Simulation summary

We ran r²SCAN on Hf3Ti2Si3 in P63/mcm and found that its unit cell volume (Z = 2) is 270.6 Å³.
We ran r²SCAN on ZnRuO4 in Cmmm and found that its unit cell volume (12 atoms) is 126.7 Å³.
When CdHgSeTe in P3m1 is calculated with WC, the unit cell volume is 125.4 Å³ and the number of formula units Z is 1.
We ran PBE+U on Rb2K4Mn2O5 in P42/mnm and found that its volume of the conventional unit cell is 586.3 Å³, its number of formula units Z is 2 and its volume per atom is 22.55 Å³.
When Mo3Ru in Pm-3n is calculated with HSE, the cell volume V is 119.6 Å³, the number of formula units Z is 2 and the volume per atom is 14.95 Å³.
When SrCaSn2O6 in Pmc21 is calculated with r²SCAN+rVV10, the unit-cell volume (20 atoms) is 255.0 Å³ and the volume per atom is 12.75 Å³.
We ran GGA-PBEsol on AuZn3SbO6 in R-3c and found that its conventional cell volume (hexagonal axes, 66 atoms) is 827.9 Å³.
When AgAl4 in I4/mmm is calculated with r²SCAN, the conventional cell volume (Z = 2) is 161.7 Å³ and the volume per atom is 16.17 Å³.